Calculated properties

HfTiZnIn (space group P4mm); r2SCAN (remark: doubtful); Drude plasma frequency for light polarized along c 2.660 eV
Ba2CuZnAl2 (space group P-6m2); r2SCAN (remark: doubtful); Drude plasma frequency for light polarized along c 1.527 eV; ρλ along the c-axis 64.77 10⁻¹⁶ Ω m²